Calculations on a vanadium dopant on an Al site in BaAl(BO$_3$)F$_2$ (P$\bar{6}$2c) with DD-RSH-CAM yield a (-2/-1) CTL above the VBM of 10.58 eV.

Calculations on Zr3Ga5 (Cmcm) with r2SCAN yield a superconducting transition temperature for μ* = 0.10 of 0.16 K and a superconducting transition temperature for μ* = 0.16 of 0.00 K.